Simulation summary

## MnCr<sub>3</sub>(PO<sub>4</sub>)<sub>6</sub> (No. 1)
r²SCAN+U results
effective density of valence states at 300 K: 3.3e+20 per cm³
distance to the next valence band of its spin: 0.01 eV
distance to the valence top of the other spin: 0.37 eV

## MnH2F6 (C2/c, no. 15)
r²SCAN+U+rVV10 results
effective density of valence states at 300 K: 7.8e+20 per cm³
distance to the next valence band of its spin: 0.00 eV
distance to the valence top of the other spin: 0.33 eV

## TlVHCl<sub>6</sub> (No. 1)
r²SCAN+U+rVV10 results
effective density of valence states at 300 K: 1e+20 per cm³
distance to the next valence band of its spin: 0.65 eV
distance to the valence top of the other spin: 0.56 eV

## Li<sub>6</sub>MnFe<sub>2</sub>O<sub>6</sub> (No. 12)
r²SCAN+U results
effective density of valence states at 300 K: 1.3e+21 per cm³
distance to the next valence band of its spin: 0.00 eV
distance to the valence top of the other spin: 0.82 eV

## CeHgSbO (No. 129)
DFT (r2SCAN) results
effective density of valence states at 300 K: 5.7e+19 per cm³
distance to the next valence band of its spin: 0.00 eV
distance to the valence top of the other spin: 0.03 eV

## CuRhF<sub>6</sub> (No. 148)
DFT (r2SCAN) results
effective density of valence states at 300 K: 3e+20 per cm³
distance to the next valence band of its spin: 0.00 eV
distance to the valence top of the other spin: 0.26 eV

## K<sub>3</sub>NaCr<sub>2</sub>Cl<sub>9</sub> (No. 164)
r²SCAN+U+rVV10 results
effective density of valence states at 300 K: 4.9e+19 per cm³
distance to the next valence band of its spin: 1.60 eV
distance to the valence top of the other spin: 2.04 eV

## Ac<sub>4</sub>Co<sub>3</sub>FeO<sub>12</sub> (No. 2)
r²SCAN+U results
effective density of valence states at 300 K: 2.3e+19 per cm³
distance to the next valence band of its spin: 0.03 eV
distance to the valence top of the other spin: 0.28 eV

## tetragonal europium orthovanadate (No. 141)
DFT (r2SCAN) results
effective density of valence states at 300 K: 3.9e+20 per cm³
distance to the next valence band of its spin: 0.00 eV
distance to the valence top of the other spin: 0.35 eV

## InTi2I6 (C2)
r²SCAN+U+rVV10 results
effective density of valence states at 300 K: 5.7e+20 per cm³
distance to the next valence band of its spin: 0.01 eV
distance to the valence top of the other spin: 0.24 eV

## Li<sub>4</sub>CoCrO<sub>6</sub> (No. 5)
r²SCAN+U results
effective density of valence states at 300 K: 5.1e+19 per cm³
distance to the next valence band of its spin: 0.43 eV
distance to the valence top of the other spin: 0.63 eV

## La<sub>3</sub>CoO<sub>6</sub> (No. 36)
r²SCAN+U results
effective density of valence states at 300 K: 4.7e+20 per cm³
distance to the next valence band of its spin: 0.00 eV
distance to the valence top of the other spin: 0.24 eV